According to r2SCAN+U+rVV10, CsFe2PdCl8 (C2/m) has a distance to the next valence band of its spin of 0.35 eV.

According to r2SCAN+D3(BJ)-ATM, Zr3TiV4Ge4 (I4mm) has a volume of 16.2 Å³/atom.

At the r²SCAN level, Ba5Pt2In (Immm) shows a field gradient Vzz (In) of 9.63 ×10²¹ V/m², a field gradient's asymmetry (In) of 0.87, a quadrupole coupling size (In) of 180 MHz and a highest NQR line (In) of 28.0 MHz.

According to r²SCAN, KLiCdH4 (P63) has an energy above hull of 35 meV/atom, a cohesive energy of 2.05 eV/atom and a density of 2.40 g/cm³.